{"formula": "ScNi4Sn", "sg": "#216", "xc": "r²SCAN", "DOS(E_F) [per eV per atom]": 0.72}
{"formula": "Y2HfPd9", "sg": "#123", "xc": "r²SCAN", "DOS(E_F) [per eV per atom]": 0.24}
{"formula": "CaMgIn6", "sg": "P4/mmm", "xc": "r²SCAN", "DOS(E_F) [per eV per atom]": 0.45}
{"formula": "Mg5Rh4Cu", "sg": "P4/mmm", "xc": "r²SCAN", "DOS(E_F) [per eV per atom]": 0.39}
{"formula": "TaRhPt", "sg": "#44", "xc": "r²SCAN", "DOS(E_F) [per eV per atom]": 0.60}
{"formula": "CaCr2As2", "sg": "#139", "xc": "r²SCAN", "DOS(E_F) [per eV per atom]": 0.48}
{"formula": "Bi3S4", "sg": "R-3m", "xc": "r2SCAN+rVV10", "DOS(E_F) [per eV per atom]": 0.32}
{"formula": "CaAl", "sg": "#139", "xc": "r²SCAN", "DOS(E_F) [per eV per atom]": 0.52}
{"formula": "Ca2Ru2GeSi", "sg": "#99", "xc": "r²SCAN", "DOS(E_F) [per eV per atom]": 0.33}
{"formula": "ScZrIrCu", "sg": "#216", "xc": "r²SCAN", "DOS(E_F) [per eV per atom]": 0.72}
{"formula": "PaTi6Sn4", "sg": "R-3m", "xc": "r²SCAN", "DOS(E_F) [per eV per atom]": 0.62}
{"formula": "Al", "sg": "#213", "xc": "r²SCAN", "DOS(E_F) [per eV per atom]": 0.39}
{"formula": "La3Si3Cl2", "sg": "#12", "xc": "r2SCAN+rVV10", "DOS(E_F) [per eV per atom]": 0.29}
{"formula": "MnNi6Al", "sg": "#123", "xc": "r²SCAN", "DOS(E_F) [per eV per atom]": 0.53}
{"formula": "SrCu4Ag8", "sg": "I4/mmm", "xc": "r²SCAN", "DOS(E_F) [per eV per atom]": 0.29}
{"formula": "VMnRu2", "sg": "#123", "xc": "r²SCAN", "DOS(E_F) [per eV per atom]": 0.49}
{"formula": "HfZrS", "sg": "#156", "xc": "r²SCAN", "DOS(E_F) [per eV per atom]": 0.28}
{"formula": "Zr4Nb2C3P3", "sg": "C2/c", "xc": "r²SCAN", "DOS(E_F) [per eV per atom]": 0.28}
{"formula": "SrPd3Bi3", "sg": "P63/m", "xc": "r2SCAN+rVV10", "DOS(E_F) [per eV per atom]": 0.56}
{"formula": "MnPd3Pt12", "sg": "P4/mmm", "xc": "r²SCAN", "DOS(E_F) [per eV per atom]": 1.36}
{"formula": "NbFe2", "sg": "#227", "xc": "r²SCAN", "DOS(E_F) [per eV per atom]": 1.07}
{"formula": "SrMgCu4", "sg": "F-43m", "xc": "r²SCAN", "DOS(E_F) [per eV per atom]": 0.68}
{"formula": "TiBi", "sg": "#194", "xc": "r²SCAN", "DOS(E_F) [per eV per atom]": 0.72}
{"formula": "Zr6As2O", "sg": "#12", "xc": "r²SCAN", "DOS(E_F) [per eV per atom]": 0.54}
{"formula": "VMo2Te6", "sg": "C2/m", "xc": "r2SCAN+rVV10", "DOS(E_F) [per eV per atom]": 0.37}
{"formula": "LaSc2Pd2", "sg": "#139", "xc": "r²SCAN", "DOS(E_F) [per eV per atom]": 1.29}
{"formula": "Hf2Pd8P", "sg": "#71", "xc": "r²SCAN", "DOS(E_F) [per eV per atom]": 0.25}
{"formula": "Cr3FeAl2", "sg": "#99", "xc": "r²SCAN", "DOS(E_F) [per eV per atom]": 0.40}
{"formula": "TaNb2Fe", "sg": "#139", "xc": "r²SCAN", "DOS(E_F) [per eV per atom]": 0.71}
{"formula": "Ba2CuZn3", "sg": "#69", "xc": "r²SCAN", "DOS(E_F) [per eV per atom]": 0.59}
{"formula": "Ag3CrF7", "sg": "Cm", "xc": "r2SCAN+U", "DOS(E_F) [per eV per atom]": 0.14}
{"formula": "MgZrGa", "sg": "#139", "xc": "r²SCAN", "DOS(E_F) [per eV per atom]": 0.36}